DFT (r2SCAN) gives Ag3Au3In2 (Pmmm, orthorhombic) a states at the Fermi level of 0.28 per eV per atom. DFT (r2SCAN) predicts that Sc2Pt4ZnSi3 (P-4m2, tetragonal) has a states at the Fermi level of 0.58 per eV per atom. DFT (r2SCAN) predicts that AuGeSi (Amm2, orthorhombic) has a states at the Fermi level of 0.16 per eV per atom. DFT (r2SCAN) gives Sc2Mn2GeSiC (Cm) a states at the Fermi level of 0.47 per eV per atom. DFT (r2SCAN) predicts that Ta2WGa2 (P4/mbm, tetragonal) has a states at the Fermi level of 0.27 per eV per atom. DFT (r2SCAN) predicts that MnFeSi2 (P4/mmm, tetragonal) has a states at the Fermi level of 0.41 per eV per atom. DFT (r2SCAN) predicts that Fe3Ni2Rh3 (Immm, orthorhombic) has a states at the Fermi level of 0.40 per eV per atom. DFT (r2SCAN) predicts that Ta4CuGe (P4/mcc, tetragonal) has a states at the Fermi level of 0.79 per eV per atom.